Calculated properties

- LiTlAgBr3 in P21/m, #11: r²SCAN+rVV10 shifted to the HSE06 gap long-wavelength refractive index 2.06, ε_∞ 4.26, real refractive index (589 nm) 2.14, birefringence in the long-wavelength limit 0.046, birefringence at 589 nm 0.053, Abbe number 18
- LiNbO3-type FeScO3: r²SCAN+U shifted to the HSE06 gap long-wavelength refractive index 2.17, ε_∞ 4.70, real refractive index (589 nm) 2.25, birefringence in the long-wavelength limit 0.062, birefringence at 589 nm 0.069, Abbe number 19
- Na2AuSb in Cmcm, #63: r²SCAN+rVV10 shifted to the HSE06 gap long-wavelength refractive index 3.78, ε_∞ 14.3, real refractive index (589 nm) 4.19, birefringence in the long-wavelength limit 1.696, birefringence at 589 nm 2.511, direct absorption edge (α = 1 μm⁻¹) 1.02 eV
- Pb3P6O6N8 in P-3: r²SCAN shifted to the HSE06 gap long-wavelength refractive index 2.09, ε_∞ 4.35, real refractive index (589 nm) 2.13, birefringence in the long-wavelength limit 0.028, birefringence at 589 nm 0.030, Abbe number 33
- Sr2B2S5 in P1, #1: r²SCAN+rVV10 shifted to the HSE06 gap long-wavelength refractive index 2.04, ε_∞ 4.16, real refractive index (589 nm) 2.12, birefringence in the long-wavelength limit 0.270, birefringence at 589 nm 0.317, Abbe number 18
- RbCuTe in P-6m2: r²SCAN+rVV10 shifted to the HSE06 gap long-wavelength refractive index 2.45, ε_∞ 6.03, real refractive index (589 nm) 2.74, birefringence in the long-wavelength limit 0.536, birefringence at 589 nm 0.799, direct absorption edge (α = 1 μm⁻¹) 1.67 eV
- ScSe2Br2 in P-1, #2: r²SCAN+rVV10 shifted to the HSE06 gap long-wavelength refractive index 2.39, ε_∞ 5.73, real refractive index (589 nm) 3.13, birefringence in the long-wavelength limit 0.268, birefringence at 589 nm 0.824, direct absorption edge (α = 1 μm⁻¹) 2.06 eV
- FrGdMnSe3 in Cmcm, #63: r²SCAN+rVV10 shifted to the HSE06 gap long-wavelength refractive index 2.27, ε_∞ 5.15, real refractive index (589 nm) 2.41, birefringence in the long-wavelength limit 0.161, birefringence at 589 nm 0.230, Abbe number 11
- C20H36NiS8 in P-1, #2: r²SCAN+rVV10 shifted to the HSE06 gap long-wavelength refractive index 2.45, ε_∞ 6.02, real refractive index (589 nm) 1.78, birefringence in the long-wavelength limit 1.659, birefringence at 589 nm 0.601, direct absorption edge (α = 1 μm⁻¹) 0.85 eV
- Cs2Gd4Cu4S9 in C2/m: r²SCAN shifted to the HSE06 gap long-wavelength refractive index 2.50, ε_∞ 6.25, real refractive index (589 nm) 2.72, birefringence in the long-wavelength limit 0.088, birefringence at 589 nm 0.152, direct absorption edge (α = 1 μm⁻¹) 2.57 eV
- CaGa2As2 in P2/m, #10: r²SCAN shifted to the HSE06 gap long-wavelength refractive index 3.39, ε_∞ 11.5, real refractive index (589 nm) 4.11, birefringence in the long-wavelength limit 0.047, birefringence at 589 nm 0.096, direct absorption edge (α = 1 μm⁻¹) 1.41 eV
- BaCu3O4 in Cmmm, #65: r²SCAN shifted to the HSE06 gap long-wavelength refractive index 2.22, ε_∞ 4.93, real refractive index (589 nm) 2.39, birefringence in the long-wavelength limit 0.650, birefringence at 589 nm 0.874, Abbe number 8.1
- TlPu2Br6 in P-31m, #162: r²SCAN+rVV10 shifted to the HSE06 gap long-wavelength refractive index 2.46, ε_∞ 6.06, real refractive index (589 nm) 2.07, birefringence in the long-wavelength limit 1.232, birefringence at 589 nm 0.228, direct absorption edge (α = 1 μm⁻¹) 0.65 eV
- K2(NO2)(NO3) in P1, #1: r²SCAN shifted to the HSE06 gap long-wavelength refractive index 1.51, ε_∞ 2.29, real refractive index (589 nm) 1.53, birefringence in the long-wavelength limit 0.294, birefringence at 589 nm 0.315, Abbe number 39
- Cu2FeGeTe4 in I-42m, #121: r²SCAN+rVV10 shifted to the HSE06 gap long-wavelength refractive index 3.75, ε_∞ 14.1, real refractive index (589 nm) 3.52, birefringence in the long-wavelength limit 0.096, birefringence at 589 nm 0.495, direct absorption edge (α = 1 μm⁻¹) 1.15 eV
- HfGeO4 in I41/a, #88: r²SCAN shifted to the HSE06 gap long-wavelength refractive index 2.00, ε_∞ 3.99, real refractive index (589 nm) 2.03, birefringence in the long-wavelength limit 0.048, birefringence at 589 nm 0.051, Abbe number 54